Simulation summary

[PBEsol+SOC] scandium gallium telluride Sc₂Ga₂Te in R-3m: resistivity temperature coefficient α at 300 K = 0.37 % per K, ρ(77 K) = 3.4 μΩ cm, lowest 8 nm nanowire resistivity among the three axes at 300 K = 67 μΩ cm, current-weighted carrier mean free path ℓ (300 K) = 17 nm, Drude lifetime τ_D at T = 300 K = 28 fs, κ_el at 300 K from the Wiedemann–Franz relation = 30 W/(m·K)
[r2SCAN meta-GGA] scandium iridium boride ScIr₃B in Pm-3m: resistivity temperature coefficient α at 300 K = 0.35 % per K, ρ(77 K) = 5.4 μΩ cm, lowest 8 nm nanowire resistivity among the three axes at 300 K = 47 μΩ cm, current-weighted carrier mean free path ℓ (300 K) = 5.3 nm, Drude lifetime τ_D at T = 300 K = 11 fs, κ_el at 300 K from the Wiedemann–Franz relation = 26 W/(m·K)